Computed values

| Crystal | Symmetry | Method | Remark | Result |
|---|---|---|---|---|
| Ba2MnTaO6 (barium manganese tantalum oxide) | Fm-3m, no. 225 | DFT-PBEsol | - | unit cell volume (40 atoms) 521.2 Å³ |
| Zr-Co-Rh-Ga compound Zr3Co2RhGa3 | P-62m, no. 189 | DFT-r2SCAN | - | unit cell volume (9 atoms) 144.1 Å³ |
| AcF6H3 | R3m, no. 160 | DFT-r2SCAN | - | unit cell volume (hexagonal axes, 30 atoms) 417.3 Å³ |
| Ru-Ni compound Ru5Ni3 | C2/m, no. 12 | DFT-PBEsol | - | unit cell volume (16 atoms) 197.2 Å³ |
| Y-Ru compound Y3Ru | Pnma, no. 62 | DFT-r2SCAN | - | unit cell volume (16 atoms) 429.6 Å³; volume per atom 26.85 Å³ |
| SrEuRu4As4 (strontium europium ruthenium arsenide) | P4/mmm, no. 123 | DFT-r2SCAN | - | unit cell volume (10 atoms) 193.7 Å³ |
| Rh4SnSb (rhodium tin antimonide) | Cmcm, no. 63 | DFT-r2SCAN | - | unit cell volume 382.1 Å³; number of formula units Z 4 |
| Zr3TaN (zirconium tantalum nitride) | Pm-3m, no. 221 | DFT-HSE06 | - | unit cell volume 90.05 Å³; number of formula units Z 1 |
| delafossite CuAlO2 | R-3m | rigid-ion Morse (force field) | - | unit cell volume (hexagonal axes) 118.1 Å³; number of atoms in the cell 12; volume per atom 9.840 Å³ |
| BaSnF6 (barium tin fluoride) | R-3m, no. 166 | DFT (LDA) | - | unit cell volume (hexagonal axes, 24 atoms) 339.1 Å³ |
| Zr-Ta-W compound ZrTa2W3 | P4/mmm, no. 123 | rev-vdW-DF2 | - | unit cell volume 104.2 Å³; number of atoms in the cell 6; volume per atom 17.37 Å³ |
| B1 HRb | - | DFT (LDA) | - | unit cell volume (8 atoms) 193.8 Å³ |
| Ti6AlSi | P-6m2 | DFT-r2SCAN | - | unit cell volume 127.9 Å³; number of atoms in the cell 8 |
| KBC | P63/mmc | PET-MAD-S 1.6 (machine-learned potential) | - | unit cell volume 68.42 Å³; number of atoms in the cell 6 |
| W2AlB2 (tungsten aluminum boride) | Cmmm, no. 65 | DFT-r2SCAN | - | unit cell volume (Z = 2) 110.8 Å³ |
| BNb2Si3Zr3 | P63/mcm, no. 193 | DFT-r2SCAN | - | unit cell volume 293.2 Å³; number of formula units Z 2; volume per atom 16.29 Å³ |
| I6LuSb | C2, no. 5 | HSE06+D3 | - | unit cell volume 702.8 Å³; number of atoms in the cell 16 |
| BaAu3Ge (barium gold germanide) | P4/nmm, no. 129 | DFT-r2SCAN | - | unit cell volume 235.0 Å³; number of formula units Z 2 |
| Au2Cu8Ge (gold copper germanide) | C2/m, no. 12 | MACE-MPA-0 (machine-learned potential) | - | unit cell volume (22 atoms) 313.9 Å³ |
| CsAgCl2 (cesium silver chloride) | I4/mcm, no. 140 | DFT-r2SCAN | - | unit cell volume 543.5 Å³; number of formula units Z 4; volume per atom 33.97 Å³ |
| Sc-Pb compound ScPb | P21/m, no. 11 | DFT (LDA) | - | unit cell volume (4 atoms) 95.11 Å³ |
| K24Ir8O33 (potassium iridium oxide) | Amm2, no. 38 | DFT-r2SCAN | - | unit cell volume 2292 Å³; number of formula units Z 2 |
| K2PrCl5 (potassium praseodymium chloride) | Pnma, no. 62 | r2SCAN+rVV10 | - | unit cell volume (Z = 4) 867.5 Å³ |
| Ag2S3SeSnZn | Cm, no. 8 | LAK | - | unit cell volume (16 atoms) 399.7 Å³ |
| VNbN | P3m1 | DFT-PBE | - | unit cell volume 36.76 Å³; number of atoms in the cell 3 |
| InLa18O36Sn4V | P3, no. 143 | DFT-r2SCAN | - | unit cell volume 1039 Å³; number of atoms in the cell 60 |
| Ta-Bi compound Ta6Bi | P4/nmm, no. 129 | r2SCAN+rVV10 | - | unit cell volume 276.4 Å³; number of formula units Z 2 |
| Na4Ac3NpS8 (sodium actinium neptunium sulfide) | R-3m, no. 166 | r2SCAN+rVV10 | - | unit cell volume (hexagonal axes, 48 atoms) 1255 Å³ |
| BaIr2B2 (barium iridium boride) | Fddd, no. 70 | rMS-RPBEl | - | unit cell volume 643.2 Å³; number of formula units Z 8; volume per atom 16.08 Å³ |
| Mn-Fe compound MnFe | Cmmm, no. 65 | DFT-r2SCAN | doubtful | unit cell volume 162.3 Å³; number of atoms in the cell 12 |
| CuHgITe | R3m, no. 160 | r2SCAN+rVV10 | - | unit cell volume (hexagonal axes, Z = 3) 378.0 Å³; volume per atom 31.50 Å³ |
| GeO8Ti2Zr | Cmm2, no. 35 | DFT-r2SCAN | - | unit cell volume (Z = 2) 257.8 Å³; volume per atom 10.74 Å³ |